Simulation summary

1. BaSb2O6 (P-31m), interstitial Sb: r2SCAN with HSE06 band edges (remark: further charges may be stable) donor level (+/0) above E$_{v}$ 4.76 eV, donor level (+/0) below E$_{c}$ 0.07 eV
2. Zr3O3N2 (Cm), interstitial N: r2SCAN with HSE06 band edges (remark: further charges may be stable) transition level (-/3-) above E$_{v}$ 2.50 eV, transition level (-/3-) below E$_{c}$ 1.38 eV
3. RbLaW2O8 (C2/m), Zr on La's site: DFT-HSE06 (remark: further charges may be stable) transition level (+/-) above E$_{v}$ 4.41 eV, transition level (+/-) below E$_{c}$ 0.79 eV, transition level (-/3-) above E$_{v}$ 4.50 eV, transition level (-/3-) below E$_{c}$ 0.70 eV
4. tetragonal CuGa$_{2}$AsTe$_{2}$ (I$\bar{4}$m2), $\mathrm{Si_{Ga}}$: r2SCAN+rVV10 with HSE06 band edges donor level (+/0) above E$_{v}$ 0.92 eV, donor level (+/0) below E$_{c}$ 0.03 eV
5. orthorhombic BaCaZnP$_{2}$ (Cmc2$_{1}$), $\mathrm{Li_{Ca}}$: DFT-HSE06 acceptor level (0/-) above E$_{v}$ 0.03 eV, acceptor level (0/-) below E$_{c}$ 1.17 eV
6. Cu3Ga3Te4Se2 (C2), Te vacancy, site 4c at 0.17 0.26 0.17: r2SCAN+rVV10 with HSE06 band edges (remark: further charges may be stable) transition level (0/2-) above E$_{v}$ 0.88 eV, transition level (0/2-) below E$_{c}$ 0.43 eV
7. monoclinic Ag$_{3}$P$_{11}$ (Cm), $\mathrm{V_{P}}$, Wyckoff 4b, (x, y, z) = (0.33, 0.28, 0.27): r2SCAN with HSE06 band edges (remark: further charges may be stable) transition level (+/-) above E$_{v}$ 0.86 eV, transition level (+/-) below E$_{c}$ 0.58 eV
8. cubic Sc$_{4}$C$_{3}$ (I$\bar{4}$3d), $\mathrm{B_{C}}$: DFT-HSE06 acceptor level (0/-) above E$_{v}$ 0.00 eV, acceptor level (0/-) below E$_{c}$ 1.01 eV
9. monoclinic YSc$_{3}$Se$_{6}$ (P2$_{1}$/m), $\mathrm{Br_{Se}}$, crystallographic site 2e, x/a = 0.45, y/b = 0.25, z/c = 0.11: DFT-HSE06 donor level (+/0) above E$_{v}$ 1.14 eV, donor level (+/0) below E$_{c}$ 0.03 eV
10. orthorhombic Sr$_{3}$TeS$_{2}$ (Immm), $\mathrm{V_{Te}}$: DFT-HSE06 (remark: further charges may be stable) double donor level (2+/+) above E$_{v}$ 1.12 eV, double donor level (2+/+) below E$_{c}$ 1.52 eV, donor level (+/0) above E$_{v}$ 2.17 eV, donor level (+/0) below E$_{c}$ 0.47 eV
11. Mg2Cd3TeS4 (I-4m2), S vacancy, site 4f at 0 0.5 0.64: DFT-HSE06 (remark: further charges may be stable) transition level (2+/0) above E$_{v}$ 0.69 eV, transition level (2+/0) below E$_{c}$ 1.08 eV
12. rhombohedral ScInS$_{2}$ (R$\bar{3}$m), $\mathrm{V_{S}}$: DFT-HSE06 transition level (2+/0) above E$_{v}$ 0.61 eV, transition level (2+/0) below E$_{c}$ 0.23 eV